First-principles data

A random substitutional alloy of (BaxCa1−x)2CuO3 (x = 0.75) (space group #71) was studied in r²SCAN, where its mixing energy equals 41.8 meV/atom, its interaction parameter equals 0.669 eV per shared site, its net spin moment equals 0.00 μB/atom, its density equals 5.86 g/cm³ and its volume above Vegard's law equals 0.9 %.
Within r²SCAN, a random alloy of Ti0.5Hf0.5 (space group P63/mmc) is found to have a mixing energy of 38.2 meV/atom, an interaction parameter of 0.153 eV per shared site, a density of 9.46 g/cm³ and a volume above Vegard's law of 0.7 %.
Within r²SCAN, a random substitutional alloy of SrxBa1−xGd2O4 (x = 0.625) (space group #62) is found to have a mixing energy of 4.5 meV/atom, an interaction parameter of 0.133 eV per shared site, a net spin moment of 0.00 μB/atom, a density of 7.40 g/cm³ and a volume above Vegard's law of 0.2 %.
A random alloy of Y0.5Sc1.5Si2O7 (space group C2/m) was studied in r²SCAN, where its mixing energy equals 5.6 meV/atom, its interaction parameter equals 0.164 eV per shared site, its density equals 3.57 g/cm³ and its volume above Vegard's law equals -0.3 %.
A random substitutional alloy of YNbxTa1−xO4 (x = 0.65) (space group #15) was studied in r²SCAN, where its mixing energy equals 0.3 meV/atom, its interaction parameter equals 0.008 eV per shared site, its density equals 6.23 g/cm³ and its volume above Vegard's law equals 0.0 %.
A random substitutional alloy of Mo(Se1−xTex)2 (x = 0.0605) (space group #160) was studied in r2SCAN+rVV10, where its mixing energy equals 3.9 meV/atom, its interaction parameter equals 0.102 eV per shared site, its density equals 6.84 g/cm³ and its volume above Vegard's law equals 0.4 %.
A random substitutional alloy of Nb2.25Ti0.75Se4 (space group #176) was studied in r²SCAN, where its mixing energy equals 14.6 meV/atom, its interaction parameter equals 0.182 eV per shared site, its density equals 6.04 g/cm³ and its volume above Vegard's law equals 0.2 %.
A random alloy of BaZr0.7Si0.3(PO4)2 (space group C2/m) was studied in r²SCAN, where its mixing energy equals 13.1 meV/atom, its interaction parameter equals 0.751 eV per shared site, its density equals 3.87 g/cm³ and its volume above Vegard's law equals 0.2 %.